With SevenNet-l3i5 (machine-learned potential), we obtain for Ca$_{3}$GeO$_{5}$ (space group No. 215) a unit cell volume of 132.5 Å³, a number of atoms in the cell of 9 and a volume per atom of 14.72 Å³.